First-principles data

tetragonal LiBeAs [P4/nmm, #129], (101) facet, top layer Li, then Be; r²SCAN; direction-averaged surface stress (tensile positive) 0.5 N/m